Calculations on Pb₂B₂O₅ in P1, triclinic with r2SCAN yield a theoretical non-polar reference's band gap of 3.39 eV.
With r²SCAN+U, we obtain for YTi(PO₄)₂ in C2, monoclinic a theoretical non-polar reference's band gap of 2.13 eV.
With r²SCAN+U, we obtain for MnSbO₄ in Pnc2, orthorhombic a theoretical non-polar reference's band gap of 1.05 eV.
With r2SCAN, we obtain for SrNb₆O₁₆ in Amm2, orthorhombic a theoretical non-polar reference's band gap of 2.19 eV.
With r2SCAN, we obtain for Sc₃BS₆ in Cmc2₁, orthorhombic a theoretical non-polar reference's band gap of 1.64 eV.